First-principles data

Compound, Space group, Functional, Remark, Result
monoclinic Tl2PbThS4, P2/m, r2SCAN+rVV10, -, unit cell volume 225.4 Å³; number of formula units Z 1; volume per atom 28.18 Å³
tetragonal In3TiRh4, P4/mmm, r²SCAN, -, unit cell volume 127.9 Å³; number of formula units Z 1; volume per atom 15.99 Å³
orthorhombic TlNiTcF6, Imma, r2SCAN+U, -, unit cell volume (Z = 4) 556.9 Å³
triclinic Ni6Au2Sn4BiSb, P1, HSE06, -, unit cell volume (14 atoms) 244.9 Å³
tetragonal NbRu5Al4, P4/mmm, HSEsol, -, unit cell volume 134.6 Å³; number of formula units Z 1
monoclinic LaV47N24, Cm, r²SCAN, -, unit cell volume (144 atoms) 1521 Å³
fluorite CaF2, -, r2SCAN+rVV10, -, unit cell volume (12 atoms) 159.0 Å³
KAlO(TeO3), Cmc21, r²SCAN, -, unit cell volume 454.4 Å³; number of formula units Z 4
orthorhombic Ba2CuO3, Immm, r2SCAN+U, -, unit cell volume 204.6 Å³; number of atoms in the cell 12; volume per atom 17.05 Å³
orthorhombic NaInSb3As, Pnma, r²SCAN, -, unit cell volume 742.6 Å³; number of atoms in the cell 24
monoclinic NiPd2Pt3, C2/c, r²SCAN, -, unit cell volume (24 atoms) 350.4 Å³; volume per atom 14.60 Å³
hexagonal BaAlGe, P-6m2, r²SCAN, -, unit cell volume (3 atoms) 85.29 Å³
MnAl3Ge, I4/mmm, r²SCAN, -, unit cell volume 312.2 Å³; number of atoms in the cell 20; volume per atom 15.61 Å³
hexagonal SrFe2Ni3, P6/mmm, r²SCAN, -, unit cell volume (Z = 1) 89.88 Å³; volume per atom 14.98 Å³
Ti2GaC MAX phase, -, PET-OMAD-S (machine-learned potential), -, unit cell volume (Z = 2) 106.7 Å³
tetragonal TaIrRhZn, I-4m2, r2SCAN+rVV10, -, unit cell volume 116.3 Å³; number of formula units Z 2
trigonal Ru4Co, P-3m1, PET-OMat-S (machine-learned potential), -, unit cell volume (10 atoms) 133.0 Å³
monoclinic CoMn2Ni6, C2/m, SevenNet-0 (machine-learned potential), -, unit cell volume 199.8 Å³; number of atoms in the cell 18
rhombohedral Cu3VS3Te, R3m, PBEsol, -, unit cell volume (hexagonal axes) 481.6 Å³; number of formula units Z 3
spinel CdIn2S4, -, revPBE+D3, -, unit cell volume (Z = 8) 1278 Å³
triclinic Zn(IO3)2·2H2O, P-1, r2SCAN+rVV10, -, unit cell volume 336.9 Å³; number of atoms in the cell 30; volume per atom 11.23 Å³
monoclinic PbHgI4, Cm, optB86b-vdW, -, unit cell volume (12 atoms) 498.4 Å³
rhombohedral InSc2AlSb4, R3m, r²SCAN, -, unit cell volume (hexagonal axes) 815.3 Å³; number of atoms in the cell 24; volume per atom 33.97 Å³
cubic BS, Fm-3m, r2SCAN+rVV10, -, unit cell volume 84.71 Å³; number of atoms in the cell 8
hexagonal SrHgBi, P6_3mc, PET-MAD-S 1.6 (machine-learned potential), doubtful: it relaxed to a cell whose proportions differ from the given one's by over 8%, unit cell volume 195.7 Å³; number of formula units Z 2
cubic K2LiSb, F-43m, PBEsol, -, unit cell volume (Z = 4) 471.2 Å³; volume per atom 29.45 Å³
orthorhombic Cd4HgS3Se2, Imm2, Stillinger-Weber (force field), -, unit cell volume 519.8 Å³; number of formula units Z 2
tetragonal Tl4PbTe3, I4/mcm, r2SCAN-L, -, unit cell volume (Z = 4) 1087 Å³
tetragonal Sn2AsP, P4/mmm, SevenNet-0 (machine-learned potential), -, unit cell volume (4 atoms) 92.44 Å³; volume per atom 23.11 Å³
cubic InGa3, Fm-3m, r²SCAN, -, unit cell volume 325.8 Å³; number of atoms in the cell 16
trigonal PbSi2, P3m1, PBE, -, unit cell volume (Z = 2) 161.7 Å³
monoclinic Al3GaPAs3, Cm, GFN1-xTB (tight binding), -, unit cell volume (16 atoms) 352.0 Å³; volume per atom 22.00 Å³